Simulation summary

rhombohedral HgIn(01-12)/hexagonal MoSe2(0001)
functional: r2SCAN+rVV10
shortest nearest-neighbour distance across the interface: 3.27 Å
interface dipole: -0.26 eV

Mg3In2 (R-3m)
functional: r²SCAN
average volume per atom: 23.3 Å3/atom

K2SrPbGe2O7 (P3)
functional: WC
remark: doubtful: it includes the strain energy of another functional's geometry
formation energy from the elements: -1.83 eV per atom

Fm-3m Cu(110) on Cmc21 BaZnF4(010)
functional: r2SCAN+rVV10 with HSE06 band edges
remark: this method failed a lab check: a barrier's change between two metals on one substrate
n-type Schottky barrier: 1.61 eV
p-type Schottky barrier: 5.56 eV